compound, case, theory, remark, migration barrier (along [0 0 1]) [eV]
zircon-type ZrSiO4, "hydrogen diffusing interstitially, singly positive", r2SCAN, this method missed its lab check, 0.38